Crystal	Symmetry	Case	Functional	Remark	Surface formation energy [J/m2]
CoPtNi2Al2	P4mm	(110) surface, 6.0 Å film	SOGGA	doubtful: it includes the strain energy of another functional's geometry	2.14
(100)-oriented CaPtZnAl2 surface	No. 107	10.3 Å thick	LDA	doubtful: it includes the strain energy of another functional's geometry	1.47
(001)-oriented MgNi4As2 surface	No. 136	7.3 Å thick	PBEsol	-	1.63
InAl4N5	P21	(10-2) surface	r2SCAN	-	2.23
(102)-oriented Mn3Fe13 surface	No. 38	-	r2SCAN	-	2.35
(0001)-oriented SrMg2N2 surface	No. 164	-	r²SCAN+rVV10	-	1.19
HfZn2Al	P4/mmm	(101) surface	PBEsol	-	2.05
CaAg10Al2	Immm	(001) surface	r2SCAN	-	0.98
(001)-oriented TlTaF6 surface	No. 225	9.4 Å thick	SevenNet-l3i5 (machine-learned potential)	-	0.10
NbAs	P4/nmm	(001) surface	r2SCAN	-	0.38
(110)-oriented CdNiGe2O6 surface	No. 15	-	r2SCAN	-	0.92
(111)-oriented Ra2Sn surface	No. 225	19.6 Å thick	PBEsol	-	0.30
(112)-oriented SrCuSF surface	No. 129	-	r2SCAN	-	0.68
ZrN	P63/mmc	(10-10) surface	r2SCAN	-	2.09
Nb5Mo	C2/m	(40-1) surface	r2SCAN	-	2.45
(100)-oriented Hf2PdSb3 surface	No. 115	terminated by half a layer of HfSb2, with HfPdSb beneath	r2SCAN	-	1.25